DFT results

Compound; Symmetry; System; Functional; Remark; Result; lab value
GaCu2DySr2O7 (310) surface; Ima2, no. 46; top layer Cu, then SrO2, from the bulk band edges; r2SCAN meta-GGA; 4f levels left out; surface electron affinity 3.97 eV; -
ordered HgSe0.75S0.25; Pmn21, no. 31; -; r2SCAN+rVV10; -; "width of the hyperbolic range of photon energy 0.00 eV; chroma C* 1; lightness L* 61; redness a* -1; yellowness b* -1; share of sunlight that a flat surface absorbs 72 %"; -
AlGaS3; R32, no. 155; neutral Al on the Ga site (Al_Ga), 40-atom cell; rSCAN; -; "calculated widest gap near the Fermi level 1.787 eV; calculated gap between filled and empty levels 1.787 eV"; -
Mg2AgZn3; Fmmm; -; r2SCAN meta-GGA; -; "absorption of a small sphere in water (400 to 700 nm) 8.1 μm²/μm³; absorption of a small sphere in water (700 to 1350 nm) 3.1 μm²/μm³"; -
AgCuZrSe3; P21/m; -; r2SCAN meta-GGA; -; "elastic constant (C11) 34.2 GPa; elastic constant (C12) 26.7 GPa; elastic constant (C13) 41.4 GPa; elastic constant (C22) 117 GPa; elastic constant (C23) 44.8 GPa; elastic constant (C33) 95.6 GPa"; -
Ir3Ni; Pmmm, no. 47; -; r2SCAN meta-GGA; -; calculated band gap 0.00 eV; -
niobium oxide phosphate; Pna21, no. 33; -; r2SCAN meta-GGA; -; "electrons per atom (filled shells, Nb 4d) 2.5; band centre from the valence band top (filled shells, Nb 4d) -4.09 eV; electrons per atom (filled shells, P 3p) 1.0; band centre from the valence band top (filled shells, P 3p) -5.26 eV; electrons per atom (filled shells, O 2p) 4.9; band centre from the valence band top (filled shells, O 2p) -2.80 eV"; -
tetradymite-type Bi2Te2Se; R-3m; -0.75% uniaxial strain along [1-100]; DD-r2SCANH; -; calculated band gap 0.68 eV; unstrained Bi2Te2Se (R-3m): band gap = 0.29 eV (maximum of Bi2Te3-Bi2Se3 solid solutions, near this composition)
C14H16Cu2N8S4; P-1; at 0.5 GPa; HLE16; -; net moment 0.05 μB per atom; -
Rb2PaF7; C2/c; -; r2SCAN meta-GGA; -; "field gradient Vzz (Rb) -2.57 ×10²¹ V/m²; field gradient's asymmetry (Rb) 0.91; quadrupole coupling size (Rb) 8.31 MHz; highest NQR line (Rb) 4.69 MHz; field gradient Vzz (Pa) 48.5 ×10²¹ V/m²; field gradient's asymmetry (Pa) 0.39"; -
rhombohedral Al2O3 (0001)/TiS2 (0001); -; -; r2SCAN+rVV10; -; "work of separation 0.629 J/m²; shortest distance across 2.50 Å; interface dipole -0.684 eV"; -
Mg2LaLiGe2; P-3m1, no. 164; -; r2SCAN meta-GGA; -; states at the Fermi level 0.067 per eV per atom; -
Co2TiY; P4/mmm, no. 123; -; r2SCAN meta-GGA; -; "permittivity at 633 nm (ε1) 8.0; permittivity at 633 nm (ε2) 23"; -
Sc2Ba3O5S; P4/mmm, no. 123; conduction-band electrons; HSE06+SOC; -; "Seebeck coefficient at 600 K (doping 1e+18 per cm³) -543 μV/K; Seebeck coefficient at 600 K (doping 1e+19 per cm³) -348 μV/K; Seebeck coefficient at 600 K (doping 1e+20 per cm³) -174 μV/K; Seebeck coefficient at 600 K (doping 1e+21 per cm³) -62 μV/K"; -
Zn2Cr5P6O24; P-1, no. 2; -; HSE06 hybrid DFT; -; calculated least direct gap 2.26 eV; -
Zn8CS7; Cm, no. 8; close pair; HSE06 hybrid DFT; doubtful: it includes the strain energy of another functional's geometry; interaction energy of the pair (negative for attraction) 0.210 eV; -
Cr2GaMnTe6; R3, no. 146; -; r2SCAN+rVV10; -; "field gradient Vzz (Mn) 0.31 ×10²¹ V/m²; field gradient's asymmetry (Mn) 0.00; quadrupole coupling size (Mn) 2.45 MHz; highest NQR line (Mn) 0.735 MHz; field gradient Vzz (Ga) 1.82 ×10²¹ V/m²; field gradient's asymmetry (Ga) 0.00"; -
CdZn2Te3; Cc; -; HSE06+SOC; -; undoped carriers of each sign (900 K) 3.6e+14 per cm³; -
C13H10Cl2N2PtS; P-1, no. 2; -; r2SCAN+rVV10; -; "electrons per atom (filled shells, C 2p) 2.8; band centre from the valence band top (filled shells, C 2p) -4.95 eV; electrons per atom (filled shells, S 3p) 3.7; band centre from the valence band top (filled shells, S 3p) -3.88 eV; electrons per atom (filled shells, Cl 3p) 5.3; band centre from the valence band top (filled shells, Cl 3p) -2.74 eV"; -
SnPtNd; Pnma, no. 62; -; r2SCAN meta-GGA; -; energy of formation -1.14 eV per atom; -
IrRhCrMo; Pmmm, no. 47; -; r2SCAN meta-GGA; -; "sizes of spin moments (with spin-orbit coupling, Mo) 0.66 μB; sizes of spin moments (with spin-orbit coupling, Cr) 2.44 μB; net spin moment (with spin-orbit coupling) 1.58 μB per formula unit"; -
SnCrCuSe4; Imma, no. 74; -; r2SCAN meta-GGA; -; "energy above hull 0.0 meV/atom; cohesive energy 3.54 eV/atom; density 5.91 g/cm³; formation energy with spin-orbit coupling -0.570 eV/atom"; SnCrCuSe4 (cubic, Fd-3m): density = 6.01 g/cm³ (X-ray density from lattice parameter)
Ga2Sr3O6; I4/mmm, no. 139; p-type conduction; HSE06+SOC; -; highest power factor over relaxation time (with a coefficient of at least 100 microvolt per K, 300 K) 6.0 ×10¹⁰ W/(m K² s); -
Sc2Ni6C; P4/mmm; -; r2SCAN meta-GGA; -; volume 11.8 Å³ per atom; -
HgC2NH8Br3; P21/m, no. 11; -; r2SCAN+rVV10 shifted to the HSE06 gap; -; "refractive index at long wavelengths 1.83; electronic permittivity 3.34; refractive index at 589 nm 1.88; birefringence at long wavelengths 0.124; birefringence at 589 nm 0.144; Abbe number 21"; -
In2CdSiAs4; I-42m, no. 121; at 600 K; r2SCAN+rVV10; -; "lattice thermal conductivity 3.8 W/(m K); isotopically pure lattice thermal conductivity 3.8 W/(m K); lattice thermal conductivity in 100 nm grains 2.0 W/(m K); lattice thermal diffusivity 2.4 mm²/s; isochoric heat capacity 1.57 MJ/(m³ K); heat capacity weighted anharmonic linewidth percent of frequency 2.3"; -
SrB2S4; R-3, no. 148; -; HSE06 hybrid DFT; -; "calculated least direct gap 3.94 eV; calculated band gap with spin-orbit coupling 3.94 eV"; -
Ca2NiCuAs2; P-6m2; -; r2SCAN meta-GGA; -; "shear modulus 43.4 GPa; Young's modulus 110 GPa; Poisson ratio 0.26; density 4.97 g/cm³; hydrostatic bulk modulus 71.9 GPa; universal anisotropy index 0.36"; -
Y6AlBi2; P-62m; -; r2SCAN+rVV10; -; "shear modulus 33.9 GPa; Young's modulus 85.5 GPa; Poisson ratio 0.26; density 6.21 g/cm³; hydrostatic bulk modulus 59.5 GPa; universal anisotropy index 0.12"; -
Ag5Sc6; Immm, no. 71; -; r2SCAN meta-GGA; -; volume 21.0 Å³ per atom; -
ZnSnF6 (01-12)/AgGaTe2 (101) heterostructure; -; -; r2SCAN+rVV10 with HSE06 band edges; -; "valence offset (film less substrate) -5.47 eV; conduction offset (film less substrate) -0.20 eV"; -
CsPdBr3; C2/m; (010) surface, 21.4 Å film; r2SCAN+SOC; doubtful: it includes the strain energy of another functional's geometry; surface energy 0.07 J/m²; -